{"compound": "NiO6TeTi", "space_group": "P-31c", "method": "r2SCAN+U", "11 component of the elastic stiffness tensor in Voigt notation [GPa]": 312, "12 component of the elastic stiffness tensor in Voigt notation [GPa]": 151, "13 component of the elastic stiffness tensor in Voigt notation [GPa]": 77.7, "33 component of the elastic stiffness tensor in Voigt notation [GPa]": 188, "44 component of the elastic stiffness tensor in Voigt notation [GPa]": 59.3, "15 component of the elastic stiffness tensor in Voigt notation [GPa]": -7.1}
{"compound": "Ni5P2Zr", "space_group": "Immm", "method": "r2SCAN", "ρλ along the worst axis [×10⁻¹⁶ Ω m²]": 14.3}
{"compound": "NiPdP4", "space_group": "P21/c", "method": "r2SCAN+rVV10", "calculated density [g/cm³]": 5.51, "decomposition energy (negative if stable) [meV per atom]": 44, "cohesive energy (E_coh) [eV per atom]": 4.35, "DOS at E_F [per eV per atom]": 0.05}
{"compound": "CrHf2In", "space_group": "P4/mmm", "method": "r2SCAN", "theoretical energy gap including spin-orbit interaction [eV]": 0.00}
{"compound": "BeBr4GaRb", "space_group": "P21/m", "method": "r2SCAN+rVV10", "4p orbital population per Rb atom (occupied states)": 6.0, "centroid of the occupied Rb 4p PDOS (E_VBM = 0) [eV]": -10.01, "4s orbital population per Ga atom (occupied states)": 1.9, "centroid of the occupied Ga 4s PDOS (E_VBM = 0) [eV]": -2.84, "4p orbital population per Ga atom (occupied states)": 0.8, "4p orbital population per Br atom (occupied states)": 5.4}
{"compound": "BCoIr2Sc", "space_group": "P4/mmm", "system": "193Ir Mössbauer spectroscopy", "method": "r2SCAN", "Ir Mössbauer isomer shift with respect to iridium metal [mm/s]": 0.21}
{"compound": "CuP2Se", "space_group": "Pbca", "system": "point defect I_{Se}, growth conditions giving the lowest defect formation energy", "method": "r2SCAN+rVV10 with HSE06 band edges", "E_form at the VBM (q = +1) [eV]": 1.07, "E_form at the VBM (q = 0) [eV]": 1.68}
{"compound": "ScHf2Ru3", "space_group": "P4/mmm", "method": "r2SCAN", "11 component of the elastic stiffness tensor in Voigt notation [GPa]": 373, "12 component of the elastic stiffness tensor in Voigt notation [GPa]": 106, "13 component of the elastic stiffness tensor in Voigt notation [GPa]": 98.0, "33 component of the elastic stiffness tensor in Voigt notation [GPa]": 360, "44 component of the elastic stiffness tensor in Voigt notation [GPa]": 75.8, "66 component of the elastic stiffness tensor in Voigt notation [GPa]": 77.9}